First-principles data

| compound | symmetry | theory | result |
|---|---|---|---|
| rhombohedral ZnMg3Cl8 | R-3m | r2SCAN+rVV10 | calculated least direct gap 4.98 eV |
| monoclinic Tl2SeHI | P2_1/m | HSE06 | calculated least direct gap 2.12 eV; calculated band gap with spin-orbit coupling 1.88 eV; calculated least direct gap with spin-orbit coupling 1.88 eV |